DFT results

When C12H14FeN2O2S2 (P-1) is calculated with r²SCAN+rVV10, the EFG V_zz (Fe) is 4.32 ×10²¹ V/m² and the quadrupole asymmetry parameter for iron is 0.24. We ran r²SCAN+U on KMgFe(PO4)2 (P2_1/c, #14) and found that its EFG V_zz (K) is -0.89 ×10²¹ V/m², its quadrupole asymmetry parameter for potassium is 0.85, its magnitude of the K quadrupole coupling constant is 1.29 MHz, its highest K NQR frequency is 0.721 MHz, its EFG V_zz (Mg) is -1.05 ×10²¹ V/m² and its quadrupole asymmetry parameter for magnesium is 0.44.